With DFT-r2SCAN, we obtain for rhombohedral ZnPd4Sc2Ca in R-3m a ratio of absorption cross-section to particle volume for a small sphere suspended in water at wavelengths of 400 to 700 nm of 27 μm²/μm³ and a ratio of absorption cross-section to particle volume for a small sphere suspended in water at wavelengths of 700 to 1350 nm of 6.7 μm²/μm³. With DFT-r2SCAN, we obtain for tetragonal Sn2AuPdSr in P4/nmm a ratio of absorption cross-section to particle volume for a small sphere suspended in water at wavelengths of 400 to 700 nm of 31 μm²/μm³ and a ratio of absorption cross-section to particle volume for a small sphere suspended in water at wavelengths of 700 to 1350 nm of 5.2 μm²/μm³. With r2SCAN+rVV10, we obtain for La4BiAsTe2 in P2/m a ratio of absorption cross-section to particle volume for a small sphere suspended in water at wavelengths of 400 to 700 nm of 9.4 μm²/μm³ and a ratio of absorption cross-section to particle volume for a small sphere suspended in water at wavelengths of 700 to 1350 nm of 14 μm²/μm³. With DFT-r2SCAN, we obtain for orthorhombic Au2GeBi in Pmmn a ratio of absorption cross-section to particle volume for a small sphere suspended in water at wavelengths of 400 to 700 nm of 15 μm²/μm³ and a ratio of absorption cross-section to particle volume for a small sphere suspended in water at wavelengths of 700 to 1350 nm of 3.2 μm²/μm³. Calculations on tetragonal Ag2Pd5Ti in I4/mmm with DFT-r2SCAN yield a ratio of absorption cross-section to particle volume for a small sphere suspended in water at wavelengths of 400 to 700 nm of 11 μm²/μm³ and a ratio of absorption cross-section to particle volume for a small sphere suspended in water at wavelengths of 700 to 1350 nm of 3.2 μm²/μm³. With DFT-r2SCAN, we obtain for cubic ZnAuAgHf in F-43m a ratio of absorption cross-section to particle volume for a small sphere suspended in water at wavelengths of 400 to 700 nm of 19 μm²/μm³ and a ratio of absorption cross-section to particle volume for a small sphere suspended in water at wavelengths of 700 to 1350 nm of 4.6 μm²/μm³. With DFT-r2SCAN, we obtain for tetragonal Sc10C3Sb4 in I4/mmm a ratio of absorption cross-section to particle volume for a small sphere suspended in water at wavelengths of 400 to 700 nm of 13 μm²/μm³ and a ratio of absorption cross-section to particle volume for a small sphere suspended in water at wavelengths of 700 to 1350 nm of 11 μm²/μm³. With DFT-r2SCAN, we obtain for tetragonal AlGa5Y2 in I4/mmm a ratio of absorption cross-section to particle volume for a small sphere suspended in water at wavelengths of 400 to 700 nm of 9.7 μm²/μm³ and a ratio of absorption cross-section to particle volume for a small sphere suspended in water at wavelengths of 700 to 1350 nm of 3.9 μm²/μm³. With DFT-r2SCAN, we obtain for tetragonal Sn2Mg2Ca in P4/nmm a ratio of absorption cross-section to particle volume for a small sphere suspended in water at wavelengths of 400 to 700 nm of 9.3 μm²/μm³ and a ratio of absorption cross-section to particle volume for a small sphere suspended in water at wavelengths of 700 to 1350 nm of 7.0 μm²/μm³. With DFT-r2SCAN, we obtain for CuCoS4 in P2/m a ratio of absorption cross-section to particle volume for a small sphere suspended in water at wavelengths of 400 to 700 nm of 13 μm²/μm³ and a ratio of absorption cross-section to particle volume for a small sphere suspended in water at wavelengths of 700 to 1350 nm of 16 μm²/μm³. With DFT-r2SCAN, we obtain for monoclinic ZnIrLa2 in P21/m a ratio of absorption cross-section to particle volume for a small sphere suspended in water at wavelengths of 400 to 700 nm of 18 μm²/μm³ and a ratio of absorption cross-section to particle volume for a small sphere suspended in water at wavelengths of 700 to 1350 nm of 6.2 μm²/μm³. Calculations on monoclinic CuZrY in C2/m with DFT-r2SCAN yield a ratio of absorption cross-section to particle volume for a small sphere suspended in water at wavelengths of 400 to 700 nm of 18 μm²/μm³ and a ratio of absorption cross-section to particle volume for a small sphere suspended in water at wavelengths of 700 to 1350 nm of 4.0 μm²/μm³.